First-principles data

r2SCAN run on orthorhombic EuNi₅As₃ [Cmcm] finished: ρ_calc = 8.44 g cm⁻³, ΔE vs. competing phases = -55 meV/atom, cohesive energy of the solid = 4.36 eV per atom, DOS at the Fermi level = 0.55 per eV per atom
r2SCAN run on tetragonal Li₂SnSiS₄ [I-42m] finished: enthalpy of formation = -1.00 eV per atom